{"compound": "Ca2TiSnSi2O10", "space_group": "P-1", "system": "Al on Ti's site, in the growth that favours it most", "method": "r2SCAN with HSE06 band edges", "ΔEf(q = +1) with the Fermi energy at the VBM [eV]": 1.01, "ΔEf(q = -1) with the Fermi energy at the VBM [eV]": 3.13}
{"compound": "TiPd9Zn2", "space_group": "#123", "method": "DFT-r2SCAN", "density of electronic states at εF [per eV per atom]": 0.84}
{"compound": "ScTaIr6", "space_group": "#123", "method": "DFT-r2SCAN", "unscreened Drude plasma energy [eV]": 5.73, "minimum Drude plasma frequency over polarization directions [eV]": 5.67, "lowest volume plasmon energy Ep [eV]": 13.89, "solar absorptance of an opaque sample [%]": 40, "visible light transmittance of a 10 nm film [%]": 18, "spectral extent of optical hyperbolicity [eV]": 0.00}
{"compound": "GeAs2Te4", "space_group": "R-3m", "system": "electrons", "method": "r2SCAN+SOC", "remark": "The undoped crystal's own electrons and holes change the coefficient by 10 μV/K or more up to 10¹⁸ per cm³ at 300 K, up to 10¹⁹ at 600 K and up to 10²⁰ at 900 K, and the second set's often at heavier doping and lower temperature too. Those values hang on the gap, and on giving electrons and holes the same relaxation time. r2SCAN usually makes a gap too narrow. HSE06 gives these bands a gap of 0.31 eV", "thermoelectric power at 900 K and a carrier density of 1e+20 cm⁻³ [μV K⁻¹]": -187, "thermoelectric power at 900 K and a carrier density of 1e+21 cm⁻³ [μV K⁻¹]": -141}
{"compound": "CaTiF6", "space_group": "C2/m", "method": "DFT-r2SCAN", "energy spacing of the two uppermost valence bands [eV]": 0.00}
{"compound": "C15 ScNi2", "method": "DFT-r2SCAN", "remark": "metallic, and in good metals electrons carry most of the heat", "electronic part of the thermal conductivity at room temperature derived from the electrical resistivity via the W–F law [W/m·K]": 27, "K/G": 2.32, "longitudinal wave velocity [km s⁻¹]": 6.05, "transverse acoustic velocity [km s⁻¹]": 3.17, "average elastic wave velocity vm [km s⁻¹]": 3.54, "Debye temperature TD [K]": 444, "minimum phonon thermal conductivity [W/m·K]": 1.2}
{"compound": "Li2O", "space_group": "Fm-3m", "system": "Cu on Li's site", "method": "r2SCAN with HSE06 band edges", "(2+/+) double donor level below the conduction band [eV]": 6.42, "(+/0) donor level above the valence band [eV]": 1.85, "(+/0) donor level below the conduction band [eV]": 4.80, "(0/−) acceptor level above the valence band [eV]": 6.64}
{"compound": "Ba3Hf2O7", "space_group": "#139", "system": "V_O, 2b position, fractional coordinates 0, 0, 0.5, optimal growth conditions for forming the defect", "method": "r2SCAN with HSE06 band edges", "remark": "further charges may be stable", "energy of defect formation with the Fermi level at the gap centre [eV]": -1.07}